| Crystal | Space group | Case | Theory | Remark | Result | observed |
|---|---|---|---|---|---|---|
| Ba2PbScTi2O9 | P-3m1, trigonal | - | DFT-HSE06 | - | volume 13 Å³ per atom | - |
| CuAsO4 | I-4, tetragonal | - | DFT-HSE06 | - | theoretical widest gap near the Fermi level 3.025 eV; theoretical gap between filled and empty levels 2.434 eV | - |
| Bi2STeBr2 | P3m1, trigonal | with the lattice vectors of Bi2STeCl2 | rVV10 | - | lowest optical phonon at the zone centre (negative if imaginary) 28.65 cm⁻¹ | - |
| TlAl3(BO3)4 | R32, rhombohedral | - | DFT-r2SCAN | - | mean Bader charge (Tl) 1.72 e; mean Bader charge (Al) 2.61 e; mean Bader charge (B) 2.43 e; mean Bader charge (O) -1.61 e | - |
| PbGaO(BO3) | Pnma, orthorhombic | - | DFT-r2SCAN | - | field gradient Vzz (Pb) -24.7 ×10²¹ V/m²; field gradient's asymmetry (Pb) 0.89; field gradient Vzz (Ga) -9.64 ×10²¹ V/m²; field gradient's asymmetry (Ga) 0.52; quadrupole coupling size (Ga) 39.9 MHz; highest NQR line (Ga) 20.8 MHz | - |
| SiO2 | Ibam, orthorhombic | under biaxial strain of -2.4% in the (010) plane | DFT-PBEsol | - | lowest optical phonon at the zone centre (negative if imaginary) -67.30 cm⁻¹; mean electronic relative permittivity 2.479; long-wavelength refractive index (mean over directions) 1.574 | unstrained SiO2 (amorphous, fused quartz): refractive index = 1.46 (visible); unstrained SiO2 (α-quartz, P3121): electronic permittivity = 2.4 |
| Gd3Si5/InGaAs2(110) | - | - | DFT-r2SCAN | - | interface energy -0.166 J/m² | - |
| LaNb3O6 | P6322, hexagonal | - | r²SCANh | - | theoretical least direct gap 2.35 eV; theoretical band gap with spin-orbit coupling 2.11 eV; density 6.30 g/cm³; energy above competing phases 5 meV/atom | - |
| Sc4CuO7 | C2/m | - | DFT-r2SCAN | - | theoretical band gap 0.0 eV | - |
| BaPtZn2 | Cmcm, orthorhombic | - | the bands' velocities (r²SCAN, with PBEsol's spin-orbit correction) | - | plasma energy in r2SCAN 3.83 eV | - |
| Y2SnTe | I41/amd, tetragonal | - | r²SCAN+rVV10 | - | unscreened plasma energy of free electrons 1.99 eV; lowest plasmon 14.87 eV; sunlight absorbed by an opaque piece 58 %; daylight through a 10 nm film 37 %; width of hyperbolic range 0.00 eV; mean interband ε2 from 800 to 2500 nm 16 | - |
| Zr3Ru4Ga | P4/mmm, tetragonal | - | DFT-r2SCAN | - | density 9.46 g/cm³; energy above competing phases 27 meV/atom; cohesive energy 6.28 eV/atom; states at Fermi level 0.23 per eV per atom | - |
| AgVTe4 | C2/m, monoclinic | - | r²SCAN+rVV10 | - | states at the Fermi level 0.21 per eV per atom | - |
| HgZnSe2 | Pmn21, orthorhombic | - | DFT-r2SCAN | - | Frohlich coupling (hole) 0.79; Frohlich coupling (electron) 0.29 | - |
| Sc12Fe6Ga | Im-3, cubic | - | DFT-r2SCAN | - | volume 19 Å³ per atom | - |
| (010)-oriented PtSeTe surface | P21/m, monoclinic | slab thickness = 7.8 Å | DFT-PBEsol | - | mean distance to the nearest neighbour 2.490 Å; distance between the film's outermost nuclei 6.048 Å; shortest distance between two atoms 2.381 Å | - |
| MnMoO4 | I41md, tetragonal | - | DFT-r2SCAN | - | net magnetic moment 0.8 μB per atom | - |
| Cs2PbCoBr6 | C2/m, monoclinic | - | r²SCAN+U+rVV10 | - | volume 35 Å³ per atom | - |
| NbIr3 | Pm-3m, cubic | +3% uniaxial strain parallel to [111] | OFR2 | - | density of states within about 0.2 eV of the Fermi level 0.398 states/eV per atom; mean Fermi velocity 6.059 10⁵ m/s; energy relative to the unstrained cell 23.81 meV/atom; uniaxial stress, positive in tension 17.12 GPa | - |
| SrMnO4 | P21/c, monoclinic | - | r²SCAN+U | without LO-TO splitting | highest zone-center phonon frequency 941 cm⁻¹ | - |
| Ca2PtAu3Ge4 | P-4m2, tetragonal | - | DFT-r2SCAN | - | colour CIELAB (L*) 77; colour CIELAB (a*) 6; colour CIELAB (b*) 10; colour CIELAB (C*) 12 | - |
| MgBe5S2Te4 | P3m1, trigonal | -1.5% uniaxial strain parallel to [0001] | r²SCAN+SOC | - | theoretical smallest direct gap 1.285 eV | - |
| wolframite-type MgWO4(010) covered by W(110) | - | - | r²SCAN+rVV10 with HSE06 band edges | - | electron barrier 0.537 eV | - |
| NiGe | P4/nmm, tetragonal | under biaxial strain of -3% in the (110) plane | HISS | - | lowest optical phonon at the zone centre (negative if imaginary) 116.5 cm⁻¹ | - |
| InAsSe3 | C2/m, monoclinic | N incorporated on the Se sublattice, 4i site at (0.43, 0, 0.81) | r²SCAN+rVV10 with HSE06 band edges | further charges may be stable | transition level above valence band (+2/0) 0.14 eV; transition level below conduction band (+2/0) 0.74 eV; transition level above valence band (0/-1) 0.32 eV; transition level below conduction band (0/-1) 0.56 eV | - |
| RbCaSb | P4/nmm, tetragonal | 300 K | r²SCAN+rVV10 | - | cubic forces at classical thermal displacements percent of harmonic 20; four phonon percent of heat carrying phonons scattering 16; tunnelling percent of conductivity 3 | - |
| Ba3Sc2Ge4O14 | C2 | - | DFT-r2SCAN | - | electron Frohlich coupling 2.52; electron polaron binding 135 meV; electron polaron mass 0.77 m_e; hole Frohlich coupling 13.9; mean longitudinal polar phonon 52 meV | - |
| K2NpO2Br4 | C2/m, monoclinic | - | r²SCAN+U | - | electrons per atom (filled shells, K 3p) 6.0; band centre from the valence band top (filled shells, K 3p) -11.94 eV; electrons per atom (filled shells, Np 6d) 1.8; band centre from the valence band top (filled shells, Np 6d) -2.86 eV; electrons per atom (filled shells, Np 5f) 3.9; band centre from the valence band top (filled shells, Np 5f) -1.54 eV | - |
| LaScRuSi2 | I-4m2 | - | DFT-r2SCAN | - | mean Bader charge (La) 1.45 e; mean Bader charge (Sc) 1.50 e; mean Bader charge (Ru) -1.00 e; mean Bader charge (Si) -0.97 e | - |
| MnO3 | R-3c, rhombohedral | - | DFT-r2SCAN | - | largest atomic moment 2.19 μB; magnetisation 0.31 T; size of the spin polarisation at Fermi level 100 % | - |
| CsMnO4 | Pnma, orthorhombic | - | DFT-r2SCAN | - | highest phonon frequency 1021 cm-1; highest longitudinal phonon frequency at gamma 1021 cm-1; mean phonon frequency 368 cm-1; Debye temperature of the mean phonon frequency 705 K; widest phonon gap 501 cm-1; zero point energy 68.4 meV/atom | - |
| junction between InAs and In0.375Al0.625As0.25Sb0.75 (substrate: GaSb(110)) | - | - | HSE06 + spin-orbit coupling | - | electron barrier from the first layer into the second 1.264 eV; hole barrier from the first layer into the second -0.317 eV; theoretical first layer's gap 0.253 eV; theoretical second layer's gap 1.201 eV | - |